Computed values

DFT-r2SCAN gives PdPtF5 in C2/c (remark: has imaginary modes; without LO-TO splitting) a highest Γ-point phonon frequency of 557 cm^-1. DFT-HSE06 predicts that a F(O)-F(O) pair in ordered Hf0.5Zr0.5O2 in Pc (long-range-ordered alloy) has a pairing energy (positive = bound) for Fermi level at the host's own trapped hole's level of -0.16 eV, a pairing energy (positive = bound) for Fermi level in the middle of the gap of -0.16 eV and a pairing energy (positive = bound) for neutral defects of 0.15 eV. DFT-r2SCAN predicts that Ca2YGaO in P4/mmm has an O quadrupolar coupling magnitude of 0.916 MHz and a highest NQR transition frequency for O of 0.275 MHz. HSE06 with spin–orbit coupling gives p-type conduction in Ag2CuPTe4 in I-4 a thermopower at 600 K for a doping level of 1e+18 cm⁻³ of 272 μV/K, a thermopower at 600 K for a doping level of 1e+19 cm⁻³ of 283 μV/K, a thermopower at 600 K for a doping level of 1e+20 cm⁻³ of 147 μV/K and a thermopower at 600 K for a doping level of 1e+21 cm⁻³ of 69 μV/K. DFT-r2SCAN gives Sc3PtAg2 in P4/mmm a mean net atomic charge of Sc from Bader analysis of 1.60 e, a mean net atomic charge of Pt from Bader analysis of -1.94 e and a mean net atomic charge of Ag from Bader analysis of -1.43 e. r2SCAN+rVV10 predicts that K3NaZr2Te6 in C2/m has an average Bader volume of K of 22.2 Å3, an average Bader volume of Na of 9.8 Å3, an average Bader volume of Zr of 15.5 Å3 and an average Bader volume of Te of 48.5 Å3. DFT-HSE06 gives C18H10Br2N2O4 in P2_1/c a calculated lowest direct bandgap of 1.93 eV and a calculated Eg (with SOC) of 1.92 eV. HSE06 with spin–orbit coupling predicts that electron transport in cubic perovskite SrHfO3 has a maximum S²σ/τ at 300 K of 7.2 ×10¹⁰ W/(m K² s), a maximum S²σ/τ at 600 K of 27 ×10¹⁰ W/(m K² s) and a maximum S²σ/τ at 900 K of 55 ×10¹⁰ W/(m K² s). MACE-MPA-0 (machine-learned potential) predicts that CoPtAl5 in Cm has a minimum optical phonon frequency ω_min at the Γ point (imaginary modes negative) of 64.35 cm^-1. DFT-r2SCAN predicts that the (001) surface of Ir2Si in Pnma (ending in Ir over Si) has a surface formation energy of 2.2 J/m2. RPBE gives NiIrO4(110) in P2/c (slab: large) a ΔE_H (RPBE) of -1.33 eV, a ΔE_S (RPBE) of -0.772 eV and a difference in energy of adsorption (H minus S) at the GGA-RPBE level of -0.56 eV. r2SCAN with HSE06's shift gives amorphous boron aluminum silicon phosphorus oxide (Al/(B+Al+Si+P) = 0.27, Si/(B+Al+Si+P) = 0.23, P/(B+Al+Si+P) = 0.07) (remark: a learned potential made the glass) a calculated Tauc gap of 7.424 eV and a n(633 nm) of 1.483.